Task: estimate the r2SCAN result for monoclinic Al$_{2}$Pd$_{8}$Ge (C2/m).
Answer: incompressibility 122 GPa

Q: What does r²SCAN+rVV10 give for R-3m HgIn(01-12) on R-3m BaTiF6(01-12)?
A: The shortest distance across the interface is 2.43 Å and the interface dipole potential is -0.12 eV.